Calculated properties

Q: What does self-consistent phonons (a learned potential corrected by r²SCAN+rVV10, on DFT's structure as the potential relaxed it when warm) give for Cd5SeS4 in R3m?
A: The temperature from which it is stable by SCPH in a potential corrected to r2SCAN is 0.0 K, the anharmonicity σ, without zero-point motion, at 300 K by SCPH in a potential corrected to r2SCAN is 0.27, the static frequency of the softest mode that doubles the cell at 300 K by SCPH in a potential corrected to r2SCAN is 15 cm⁻¹, the static frequency of the lowest optical mode at Γ at 300 K by SCPH in a potential corrected to r2SCAN is 24 cm⁻¹, the static frequency of the lowest optical mode at Γ, if it's polar, at 300 K by SCPH in a potential corrected to r2SCAN is 24 cm⁻¹ and the lowest static frequency in the superlattice at 300 K by SCPH in a potential corrected to r2SCAN is 15 cm⁻¹.

Q: What does r²SCAN give for BaTe₃O₇ in No. 14 (at a temperature of 300 K)?
A: The lattice thermal conductivity is 1.0 W/(m K), the isotopically pure lattice thermal conductivity is 1.0 W/(m K), the lattice thermal conductivity in 100 nm grains is 0.95 W/(m K), the lattice thermal diffusivity is 0.52 mm²/s, the isochoric heat capacity is 1.99 MJ/(m³ K) and the heat capacity weighted anharmonic linewidth percent of frequency is 3.9.

Q: What does r²SCAN + SOC give for Ba₃Ti₂O₇ in No. 42?
A: The r2SCAN gap with the coupling is 2.77 eV.

Q: What does r²SCAN give for post-aragonite SrCO3 in Pmmn?
A: The nearest neighbours (C–O) is 1.28 Å and the nearest neighbours (Sr–O) is 2.61 Å.